Simulation summary

PET-OMat-S (machine-learned potential) run on In4AlP4Sb [R3m] finished: mean atomic volume = 27.2 Å³/atom
LDA run on Br3F [Cmc21], at 6 GPa finished: mean atomic volume = 20.1 Å³/atom
HSE06 run on monoclinic CeAg3F7 [Cm, #8] finished: theoretical band-gap energy = 2.42 eV
r2SCAN run on KPbB5O9 [P21/c] finished: elastic modulus c11 = 140 GPa, elastic modulus c12 = 8.1 GPa, elastic modulus c13 = 12.8 GPa, elastic modulus c22 = 42.0 GPa, elastic modulus c23 = 14.7 GPa, elastic modulus c33 = 44.1 GPa
r2SCAN+rVV10 run on C11H10AuCl4N [P-1] finished: density of states effective mass for electrons = 3.3 mₑ, effective density of states for electrons at room temperature = 1.5e+20 cm⁻³, energy distance from the lowest conduction band to the next = 0.20 eV, hole eff. mass = 32 mₑ, hole DOS effective mass = 13 mₑ, valence band effective density of states Nv at room temperature = 1.2e+21 cm⁻³
r2SCAN+U run on (010) orthorhombic calcium manganese oxide surface [Pnma, #62] (remark: may be polar) finished: surface energy = 1.45 J m-2
r2SCAN run on Sc2HfRh9 [P4/mmm] finished: shear elastic modulus = 102 GPa, Young's modulus = 264 GPa, ν = 0.30, theoretical density = 11.1 g cm⁻³, K = 215 GPa, universal elastic anisotropy index = 0.71
HSE06 + SOC run on tetragonal Ba3Bi2O6 [I4/mmm, #139] finished: relaxation-time-normalized electrical conductivity of the undoped crystal parallel to the a axis at 600 K = 0.0013 ×10¹⁸ per Ω m s, relaxation-time-normalized electrical conductivity of the undoped crystal parallel to the a axis at 900 K = 0.048 ×10¹⁸ per Ω m s
r2SCAN's bands fitted to HSE06's (with spin-orbit coupling) run on trigonal zirconium(IV) selenide [P-3m1, #164], temperature: 600, bands: hse06, carriers: electrons, doping: 19 finished: HSE06 band gap of the underlying bands, including spin–orbit coupling = 0.42 eV
r2SCAN with HSE06 band edges run on SrSi contact to Si (001), with Sc segregated at the interface (remark: this method failed its lab check) finished: n-type barrier height = 0.30 eV, p-type barrier height = 0.82 eV
r2SCAN+rVV10 run on C5H6N3Br [P-1] finished: shortest H–N distance = 1.02 Å, shortest C–H distance = 1.09 Å, shortest C–N distance = 1.33 Å, shortest C–C distance = 1.39 Å, shortest C–Br distance = 1.89 Å
r2SCAN run on (11-20) hexagonal Y3Mg3Ir2Pt surface [P-62m, #189], outermost layer 2 Mg, subsurface Ir2Pt and, on the other side, outermost layer Mg, subsurface 2 Y finished: surface energy averaged over both terminations = 1.20 J m-2, directionally averaged mean tensile surface stress f = 1.9 N/m
r2SCAN+rVV10 run on rhombohedral HgGa2I2 [R-3m, #166] finished: unsigned quadrupole coupling constant (QCC) of I = 205 MHz, highest zero-field quadrupole resonance frequency of the I nuclei = 61.6 MHz
r2SCAN+U+rVV10 run on triclinic C12H20Ca2CuN6O22 [P-1, #2] finished: hull distance = 253 meV/atom, theoretical density = 2.10 g cm⁻³
r2SCAN run on tetragonal Mn6FeCo [P4/mmm, #123] finished: plasma frequency = 2.79 eV, rms electron group velocity at EF = 3.39 ×10⁵ m/s, ρ·λ = 23.0 ×10⁻¹⁶ Ω m², smallest intraband plasma frequency = 2.42 eV, maximum plasma frequency = 3.40 eV, resistivity–mean free path product along the best axis = 15.5 ×10⁻¹⁶ Ω m²
r2SCAN run on tetragonal Sc5PSe4 [I4/m, #87] finished: elastic modulus c16 = 11.5 GPa
r2SCAN+U and HSE06 run on Mg2NbVO6 [R3] finished: largest longitudinal component of the piezoelectric stress tensor in any direction = 0.91 C m⁻², longitudinal d_max = 4.2 pC/N, largest piezoelectric shear constant d = 8.0 pC/N, absolute hydrostatic piezoelectric constant dh = 1.7 pC/N, largest longitudinal piezoelectric voltage constant = 19.3 mV m/N, largest electromechanical coupling k_t² = 1.4 %
r2SCAN run on tetragonal Co14NiIr [P4/mmm, #123] finished: density of states at the Fermi level with spin-orbit coupling = 0.76 per eV per atom, atomization energy per atom with SOC = 4.72 eV per atom
r2SCAN + SOC run on triclinic Zn2Mn(PO4)2 [P-1, #2] finished: magnetic polarization J (spin only) = 0.39 T
r2SCAN+rVV10 with HSE06 band edges run on Pnma Zr3N4(100) on I41/a BaAu2O4(100) finished: valence band discontinuity ΔEv (positive if higher in Zr3N4) = 1.56 eV, conduction band discontinuity ΔEc (positive if higher in Zr3N4) = 0.51 eV
r2SCAN+rVV10 run on PrNdCl3 [C2/m] finished: shortest Pr–Cl distance = 2.82 Å, shortest Nd–Cl distance = 2.84 Å
HSE06 run on (0001) rhombohedral indium(II) telluride surface [R3m, #160], outermost layer Te, subsurface In, from the bulk band edges finished: surface electron affinity = 3.94 eV
r2SCAN run on MgAl2GeO6 [P-3m1], -1.6% biaxial strain in the (0001) plane finished: theoretical minimum direct energy gap = 0.960 eV
MACE-MPA-0 (machine-learned potential) run on tetragonal PtCo2Si2 [P4/mbm, #127] finished: lowest zone-center optical phonon frequency (negative if imaginary) = 49.59 1/cm
r2SCAN run on amorphous Cu66Si34 (remark: a learned potential made the glass; some cells are partly ordered; this method failed its lab check) finished: total thermal conductivity κ_tot at 600 K = 12.1 W m⁻¹ K⁻¹
PBEsol run on monoclinic Li3SbNi2O6 [C2/m, #12], neutral Li_i, 36-atom supercell, elemental reference states finished: defect formation enthalpy ΔHf = 0.22 eV
HSE06 run on tetragonal Sr2GaNbO6 [I4/m, #87], Li_Sr finished: (+1/−1) charge transition level above the VBM = 0.63 eV, (+1/−1) charge transition level below the CBM = 4.33 eV
r2SCAN+rVV10 with HSE06 band edges run on tetragonal AgCuZnSnTe4 [I-4, #82], Zn_Cu finished: (+1/0) charge transition level above the VBM = 0.43 eV, (+1/0) charge transition level below the CBM = 0.01 eV
r2SCAN+DMFT at 600 K run on h-MnScO3 finished: relative DMFT spectral weight of the magnetic ions at the poorer gap edge (taken as 0 for no gap or a gap set by a wide band) = 67 %
r2SCAN run on hexagonal Ba3Pt2ZrO9 [P63/mmc, #194], at a temperature of 300 K finished: phonon frequency at which cumulative κ_lat reaches 50% of the total = 56 1/cm, phonon frequency at which cumulative κ_lat reaches 90% of the total = 261 1/cm
r2SCAN+rVV10 run on triclinic C7H9LiO9S [P-1, #2] finished: elastic modulus c11 = 34.8 GPa, elastic modulus c12 = 12.9 GPa, elastic modulus c13 = 15.4 GPa, elastic modulus c22 = 59.3 GPa, elastic modulus c23 = 17.0 GPa, elastic modulus c33 = 79.9 GPa
r2SCAN+rVV10 run on orthorhombic Sr2InAs2 [Cmc21, #36] finished: centre of gravity of the occupied As 4p states with respect to the Fermi energy = -2.66 eV